Calculated properties

* BaPr2PdO5 (space group P4/mbm), at a temperature of 300 K: r2SCAN phonon thermal conductivity along the a axis 2.8 W/m-K, lattice thermal conductivity along the b axis 2.8 W/m-K, lattice part of the thermal conductivity along c 2.8 W/m-K